When trigonal La<sub>2</sub>O<sub>3</sub>(0001) grown on monoclinic MgV<sub>2</sub>O<sub>6</sub>(001) is calculated with r2SCAN+rVV10, the work of separation is 1.41 J/m², the shortest distance across is 1.78 Å and the interface dipole is -1.26 eV.

We ran r2SCAN+rVV10 with HSE06 band edges on palmierite-type Ba<sub>3</sub>V<sub>2</sub>O<sub>8</sub>(0001) covered by delafossite PtCoO<sub>2</sub>(0001) (remark: this method failed a lab check: a barrier's change between two metals on one substrate) and found that its electron barrier is 0.39 eV and its hole barrier is 4.96 eV.

We ran r2SCAN with HSE06 band edges on BaMgTe<sub>2</sub>O<sub>7</sub> (Ama2) (remark: only lower bounds) and found that its p type limit above valence band is 1.45 eV and its n type limit below conduction band is 0.14 eV.

When η-Nb<sub>3</sub>Cr<sub>3</sub>C is calculated with DFT (r2SCAN), the electrons per atom (filled shells, Nb 4d) is 4.1, the band centre from the Fermi level (filled shells, Nb 4d) is -2.55 eV, the electrons per atom (filled shells, Cr 3d) is 5.1, the band centre from the Fermi level (filled shells, Cr 3d) is -1.92 eV, the electrons per atom (filled shells, C 2p) is 3.2 and the band centre from the Fermi level (filled shells, C 2p) is -4.13 eV.

We ran r2SCAN shifted to the HSE06 gap on BaCu<sub>3</sub>InS<sub>4</sub> (Ama2) and found that its computed onset above band gap is 0.11 eV, its onset of direct absorption at 10 per μm is 2.96 eV, its direct absorption at 589 nm is 0.83 per μm and its efficiency of an ideal solar cell 0.5 μm thick by direct absorption is 18.6 %.

When a bilayer with Sb<sub>2</sub>Te<sub>3</sub> on top of SbI<sub>3</sub> is calculated with r2SCAN+rVV10, the binding energy is 11.50 meV/Å², the spacing is 3.676 Å and the interface dipole is 0.004 eV.

We ran DFT (r2SCAN) on CrPt<sub>2</sub>Al<sub>4</sub> (R-3m) and found that its formation energy is -0.90 eV/atom.

In experiments on SnS (α, herzenbergite), the band gap is 1.1 eV (bulk). When SnS (P2<sub>1</sub>3) (temperature: 300, carriers: holes, doping: 19) is calculated with r2SCAN's bands with HSE06's correction to the gap (with spin-orbit coupling), the computed band gap with spin-orbit coupling is 1.99 eV.

When K<sub>2</sub>NdP<sub>2</sub>S<sub>7</sub> (P2<sub>1</sub>/c) is calculated with r2SCAN+rVV10, the hole mass (along b) is 1.0 m_e, the hole mass (at 22° from [101]) is 1.8 m_e and the hole mass (at 23° from [10−1]) is 11 m_e.

We ran DFT (r2SCAN) on CaY<sub>7</sub> (Fm-3m) (remark: metallic, and in good metals electrons carry most of the heat) and found that its bulk over shear modulus is 1.53, its longitudinal sound speed is 4.14 km/s, its transverse sound speed is 2.45 km/s, its mean sound speed is 2.71 km/s, its Debye temperature is 248 K and its minimum lattice thermal conductivity is 0.47 W/(m K).

We ran DFT (r2SCAN) on La2Ni4In5 (Fmmm) and found that its interband ε2 (0.5 eV) is 99, its interband ε2 (0.75 eV) is 57, its interband ε2 (1 eV) is 32, its interband ε2 (1.25 eV) is 25, its interband ε2 (1.5 eV) is 21 and its interband ε2 (2 eV) is 14.

We ran DFT (r2SCAN) on Mg<sub>5</sub>Ag<sub>6</sub>Au (Immm) and found that its unscreened plasma energy of free electrons is 7.27 eV, its least unscreened plasma energy over polarisations is 6.99 eV, its lowest plasmon is 7.86 eV, its plasmonic quality −ε1/ε2 at 633 nm is 1.5, its sunlight absorbed by an opaque piece is 17 % and its daylight through a 10 nm film is 34 %.

When In replacing Al in Cr<sub>3</sub>Al (Pm-3n) (x_In = 25%) is calculated with SCAN, the density of states within about 0.4 eV of the Fermi level is 0.683 states/eV per atom.

When Ga2NP (R3m) is calculated with r2SCAN-L, the volume is 15.7 Å³/atom.

We ran PET-OMat-S (machine-learned potential) on Lu<sub>6</sub>ZnAl<sub>5</sub> (Cmmm) and found that its volume is 21.7 Å³/atom.

When YAsO<sub>3</sub> (P2<sub>1</sub>/c) is calculated with r2SCAN+rVV10, the volume is 12.7 Å³/atom.

When ThRh<sub>2</sub>Ga (P6<sub>3</sub>/mmc) is calculated with DFT (r2SCAN), the computed band gap is 0.00 eV.

When ReFeP(100) (Pnma) (outermost layer P, subsurface Fe) is calculated with DFT (r2SCAN), the outer atoms move out from slab middle (P) is -0.17 Å.

When Ba<sub>2</sub>ZnSc(BO<sub>3</sub>)<sub>3</sub> (P-1) is calculated with DFT (r2SCAN), the shear modulus is 40.5 GPa, the Young's modulus is 104 GPa, the Poisson ratio is 0.29, the density is 4.49 g/cm³, the hydrostatic bulk modulus is 75.6 GPa and the universal anisotropy index is 1.3.

When a-Ta–Ti–O (22.2 at.% Ta, 7.4 at.% Ti and 70.4 at.% O) is calculated with r2SCAN+rVV10 (remark: a learned potential made the glass), the density is 6.880 g/cm³, the Young's modulus is 97.395 GPa, the mean coordination of the cations is 5.602, the mean bond length is 1.949 Å and the formation energy is -3.087 eV/atom.

When Al and Cu on each other's sites in L12 Cu3Al (Pm-3m) (charge: 0) is calculated with DFT (r2SCAN), the energy to exchange two nearby atoms is 0.52 eV.

We ran DFT (r2SCAN) on LiBO<sub>2</sub> (Pca2<sub>1</sub>) and found that its net magnetic moment is 0.00 μB/atom.

We ran r2SCAN+rVV10 on Si<sub>2</sub>Te (Cmcm) and found that its states at Fermi level with spin-orbit coupling is 0.07 per eV per atom.

When V<sub>2</sub>Rh<sub>3</sub>Zn (P4/mmm) is calculated with DFT (r2SCAN), the reflectance (450 nm) is 61 %, the reflectance (550 nm) is 62 %, the reflectance (633 nm) is 64 % and the reflectance (650 nm) is 64 %.

We ran r2SCAN with HSE06 band edges on Si replacing Al in TiFeRhAl (F-43m) (at the chemical potential limit most favorable to the defect) and found that its formation energy with Fermi level at valence band top (charge +1) is 0.37 eV and its formation energy with Fermi level at valence band top (charge 0) is 1.66 eV.

We ran DFT (r2SCAN) on monoclinic ZnSiO<sub>3</sub> pyroxene and found that its elastic constant (C46) is 14.2 GPa.

When ZrRhCu<sub>4</sub> (F-43m) is calculated with DFT (r2SCAN), the plasma frequency is 3.74 eV, the rms Fermi velocity is 3.13 ×10⁵ m/s and the resistivity times mean free path is 11.8 ×10⁻¹⁶ Ω m².

We ran hybrid DFT (HSE06) on ZnFe<sub>2</sub>CrO<sub>6</sub> (R3) and found that its largest spin moment on one atom is 4.141 μB.

We ran RPBE on the (0001) surface of PtTe2 (P-3m1) and found that its adsorption energy of O by RPBE is 2.29 eV.

We ran PET-OMat-S (machine-learned potential) on LaRe<sub>2</sub>B<sub>2</sub> (I4/mmm) (remark: without LO-TO splitting) and found that its highest zone-center phonon frequency is 629 cm-1.

We ran DFT (r2SCAN) on Hf<sub>2</sub>Ru<sub>5</sub>GeB<sub>2</sub> (P4/mbm) and found that its mean Bader basin volume (Hf) is 12.1 Å³, its mean Bader basin volume (Ru) is 15.8 Å³, its mean Bader basin volume (Ge) is 13.2 Å³ and its mean Bader basin volume (B) is 7.6 Å³.

We ran Boltzmann equation in the hybrid HSE06+D3 on Si<sub>3</sub>C<sub>2</sub>S<sub>2</sub> (P-4m2) (temperature: 300) and found that its mean lattice thermal conductivity at 300 K by the Boltzmann equation in HSE06 is 119.04 W/(m K), its lattice thermal conductivity in its worst direction at 300 K by the Boltzmann equation in HSE06 is 6.39 W/(m K), its ratio of the best direction's lattice thermal conductivity to the worst's at 300 K by the Boltzmann equation in HSE06 is 27.43, its mean width of the phonons, as a share of their frequency, at 300 K by the Boltzmann equation in HSE06 is 0.25 % and its share of the lattice thermal conductivity that is tunnelling between modes at 300 K by the Boltzmann equation in HSE06 is 0.08 %.